Formula	Symmetry	Case	Method	Theoretical E_gap [eV]
TiTa2NbC4	P4mm	(110) surface, 4.4 Å film	HSEsol	0.00